Computed values

Within DFT-HSE06, B$_3$C$_2$CaN (space group C2, no. 5) is found to have a theoretical E$_g$^dir of 1.09 eV and a calculated density of 2.30 g/cc.